Calculated properties

Crystal  Space group  Method  Result
Ca2NiC2  C2/c  r2SCAN meta-GGA  ρλ along the worst axis 63.5 ×10⁻¹⁶ Ω m²
BaInGa  P4/nmm  r2SCAN meta-GGA  ρλ along the worst axis 262 ×10⁻¹⁶ Ω m²
MgIn2Ga4  Cmmm  r2SCAN meta-GGA  ρλ along the worst axis 11.8 ×10⁻¹⁶ Ω m²
Li5Ca7Sn11  Cmcm  r2SCAN meta-GGA  ρλ along the worst axis 439 ×10⁻¹⁶ Ω m²
Sr2Au2Bi3  C2/m  r2SCAN+rVV10  ρλ along the worst axis 51.3 ×10⁻¹⁶ Ω m²
Co2MnGe  P4/mmm  r2SCAN meta-GGA  ρλ along the worst axis 18.0 ×10⁻¹⁶ Ω m²; transport spin polarisation 100 %
NbPd6Al  P4/mmm  r2SCAN meta-GGA  ρλ along the worst axis 39.8 ×10⁻¹⁶ Ω m²
IrPt3Si4  Pm  r2SCAN meta-GGA  ρλ along the worst axis 30.3 ×10⁻¹⁶ Ω m²
NdNi12B6  Cmc2_1  r2SCAN meta-GGA  ρλ along the worst axis 43.4 ×10⁻¹⁶ Ω m²
Cu3Au7  C2/m  r2SCAN meta-GGA  ρλ along the worst axis 12.5 ×10⁻¹⁶ Ω m²
Y4IrCu3  Pmm2  r2SCAN meta-GGA  ρλ along the worst axis 49.2 ×10⁻¹⁶ Ω m²
Sr2AuIn7  P-4m2  r2SCAN meta-GGA  ρλ along the worst axis 68.8 ×10⁻¹⁶ Ω m²
Ag7Al3  C2/m  r2SCAN meta-GGA  ρλ along the worst axis 12.0 ×10⁻¹⁶ Ω m²
Sr2Pt6BSb  R-3m  r2SCAN meta-GGA  ρλ along the worst axis 28.7 ×10⁻¹⁶ Ω m²
TaPdP2  Pnma  r2SCAN meta-GGA  ρλ along the worst axis 38.0 ×10⁻¹⁶ Ω m²
Ca2PdPt3Al4  P-4m2  r2SCAN meta-GGA  ρλ along the worst axis 25.2 ×10⁻¹⁶ Ω m²